First-principles data

When ScGa2N3 in I-4m2 (with the lattice vectors of Ga2AlN3) is calculated with TASK, the hole effective mass (harmonic mean over directions) is 0.881 m_e.